At the r2SCAN level, Y2TeO6 [#19] (remark: signs depend on the cell's orientation) shows a piezoelectric modulus d14 of 3.1 pC/N, a piezoelectric modulus d25 of 5.8 pC/N and a piezoelectric modulus d36 of 1.4 pC/N. According to r2SCAN, Sc3InS6 [R3] (remark: signs depend on the cell's orientation) has a piezoelectric modulus d11 of 1.1 pC/N, a piezoelectric modulus d14 of -1.4 pC/N, a piezoelectric modulus d15 of 3.2 pC/N, a piezoelectric modulus d22 of 0.8 pC/N, a piezoelectric modulus d31 of 1.6 pC/N and a piezoelectric modulus d33 of -2.2 pC/N. According to r2SCAN, KNaTeO3·3H2O [P31c] (remark: signs depend on the cell's orientation) has a piezoelectric modulus d11 of 1.9 pC/N, a piezoelectric modulus d15 of 9.4 pC/N, a piezoelectric modulus d31 of -3.2 pC/N and a piezoelectric modulus d33 of 11.3 pC/N. According to r2SCAN, BaSc2O(BO3)2 [#155] (remark: signs depend on the cell's orientation) has a piezoelectric modulus d11 of 4.9 pC/N and a piezoelectric modulus d14 of -15.4 pC/N.